Calculated properties

## 3R-La2Ni7
DFT (r2SCAN) results
conventional cell volume (hexagonal axes, 54 atoms): 792.2 Å³

## delta-AuSn
HSE12s results
conventional cell volume (4 atoms): 91.98 Å³